Calculated properties

Task: estimate the r2SCAN+rVV10 result for CrV2Te2Se4 (Pc).
Answer: unit cell volume (Z = 2) 399.4 Å³ and volume per atom 22.19 Å³

Task: estimate the SevenNet-0 (machine-learned potential) result for CaIrAl6 (P4/mmm).
Answer: unit cell volume 156.4 Å³ and number of formula units Z 1

Task: estimate the PBEsol result for sodium plumbite (I4/mmm).
Answer: unit cell volume (10 atoms) 159.6 Å³

Task: estimate the PBEsol result for CdMnSe2 (R3m) (remark: not the ground state).
Answer: unit cell volume (hexagonal axes) 315.8 Å³ and number of atoms in the cell 12

Q: What does r2SCAN give for bismuth chromite (R3c)?
A: The unit cell volume (hexagonal axes, Z = 6) is 357.1 Å³.

Task: estimate the optB86b-vdW result for mercury thioindate (Fd-3m).
Answer: unit cell volume (Z = 8) 1318 Å³

Task: estimate the SevenNet-0 (machine-learned potential) result for YSc4N5 (R-3m).
Answer: unit cell volume (hexagonal axes, Z = 3) 365.5 Å³

Task: estimate the LDA result for Sr2SCl2 (R-3m).
Answer: unit cell volume (hexagonal axes, 15 atoms) 404.9 Å³ and volume per atom 26.99 Å³

Task: estimate the r2SCAN result for Ta2WSi (P4_2/nbc).
Answer: unit cell volume (32 atoms) 515.5 Å³

Q: What does PBE give for TaNbSe5 (Pmn2_1)?
A: The unit cell volume is 512.5 Å³ and the number of atoms in the cell is 14.

Q: What does r2SCAN+rVV10 give for TaNbS6 (P-1)?
A: The unit cell volume is 305.9 Å³ and the number of formula units Z is 2.

Q: What does r2SCAN give for Cs4Rb2O (P21/m)?
A: The unit cell volume (Z = 2) is 1262 Å³.

Task: estimate the PBEsol result for Ca3IrC4 (C2/m).
Answer: unit cell volume 250.7 Å³ and number of formula units Z 2

Q: What does non-SCC DFTB (tight binding) give for carborundum (P6_3/mmc)?
A: The unit cell volume (4 atoms) is 46.02 Å³.

Q: What does MACE-MPA-0 (machine-learned potential) give for CuMnS2 (R-3m)?
A: The unit cell volume (hexagonal axes) is 200.1 Å³, the number of atoms in the cell is 12 and the volume per atom is 16.68 Å³.

Task: estimate the PBE result for CrTeI (Pmmn).
Answer: unit cell volume 208.2 Å³, number of atoms in the cell 6 and volume per atom 34.70 Å³

Task: estimate the r2SCAN result for Na3Sr2TaO6 (C2/m).
Answer: unit cell volume (24 atoms) 342.5 Å³

Q: What does HSEsol give for SrMgSiS4 (I-4)?
A: The unit cell volume (Z = 2) is 320.0 Å³.

Task: estimate the r2SCAN-L result for Nb4GePN2 (P-6m2).
Answer: unit cell volume (Z = 1) 111.1 Å³ and volume per atom 13.89 Å³

Task: estimate the r2SCAN result for MoTc (Pm-3m).
Answer: unit cell volume (Z = 1) 30.00 Å³

Q: What does HSE06 give for ZnHfO3 (R3c)?
A: The unit cell volume (hexagonal axes, Z = 6) is 347.8 Å³ and the volume per atom is 11.59 Å³.

Task: estimate the r2SCAN+U+rVV10 result for MnSbF8 (P2_1).
Answer: unit cell volume (20 atoms) 293.0 Å³ and volume per atom 14.65 Å³

Task: estimate the PBEsol result for La4PdPt3Si4 (C2).
Answer: unit cell volume (Z = 2) 518.6 Å³ and volume per atom 21.61 Å³

Task: estimate the MACE-MPA-0 (machine-learned potential) result for Ti2VMoC4 (R3m).
Answer: unit cell volume (hexagonal axes) 238.4 Å³ and number of formula units Z 3